With DFT-PBEsol, we obtain for TiZrMgO₅ (space group C2/m) a cell volume (32 atoms) of 394.9 Å³.

Calculations on PtIrRaO₆ (space group P3̄1c) with DFT-PBEsol yield a unit-cell volume (Z = 2) of 279.3 Å³.